Simulation summary

YTiO3 [R-3], double counting: following, bands: pbesol, kelvin: 600 / PBEsol+DMFT at 600 K, paramagnetic / DMFT band gap in the paramagnetic phase 0.8 eV / largest dynamically screened local magnetic moment along a single axis in the paramagnetic phase (DMFT) 0.95 μB / largest DMFT instantaneous local moment m_inst along the spin quantisation axis 1.31 μB [expt.: YTiO3 (orthorhombic perovskite, Pnma): band gap = 1.0 eV (Mott gap)]